Calculated properties

[DFT (LDA)] SnGe in R-3m: cell volume (hexagonal axes) = 334.9 Å³, number of atoms in the cell = 12, volume per atom = 27.91 Å³